Computed values

When Sr2Ag3AuAl4 (P-4m2) is calculated with r²SCAN, the L* (CIELAB colour) is 87, the a* coordinate in CIELAB color space is -2, the CIE 1976 b* coordinate is 5 and the CIE 1976 a,b chroma is 6.
When tetragonal MnNi9Ge2 (#123) is calculated with r²SCAN, the L* (CIELAB colour) is 84, the a* coordinate in CIELAB color space is -1, the CIE 1976 b* coordinate is 5 and the CIE 1976 a,b chroma is 5.
We ran r²SCAN on Rh5CuZn6 (Immm) and found that its L* (CIELAB colour) is 80, its a* coordinate in CIELAB color space is -1, its CIE 1976 b* coordinate is 4 and its CIE 1976 a,b chroma is 4.
When monoclinic Ru4Al13 (#12) is calculated with r²SCAN, the L* (CIELAB colour) is 70, the a* coordinate in CIELAB color space is -1, the CIE 1976 b* coordinate is -1 and the CIE 1976 a,b chroma is 1.